Simulation summary

We ran r2SCAN on TaPd2Al (Cmmm) and found that its conventional cell volume (8 atoms) is 120.5 Å³. We ran r2SCAN on AgGaSO (C2) (remark: doubtful: a label or description may not fit the structure that was computed) and found that its unit cell volume is 274.2 Å³ and its number of formula units Z is 4. We ran PBEsol+D3(BJ) on Zn2Al2Se5 (P-3m1) and found that its unit-cell volume is 189.8 Å³ and its number of formula units Z is 1. When orthorhombic Al₇Co (Cmmm) is calculated with PBE, the unit-cell volume is 242.6 Å³ and the number of formula units Z is 2. When tetragonal BIr₂Sc₆ (P4/mmm) is calculated with r2SCAN, the unit-cell volume (36 atoms) is 673.9 Å³. When thortveitite-type Mg2As2O7 (C2/m) is calculated with MACE-MPA-0+D3(BJ) (machine-learned potential), the unit cell volume (Z = 2) is 265.7 Å³. When hexagonal AlAuNiZr (P6̄m2) is calculated with r2SCAN+rVV10, the conventional cell volume (8 atoms) is 130.3 Å³ and the volume per atom is 16.29 Å³. We ran HSE06 on Hf4NiZn (Cmmm) and found that its volume of the conventional unit cell is 227.4 Å³, its number of atoms in the cell is 12 and its volume per atom is 18.95 Å³.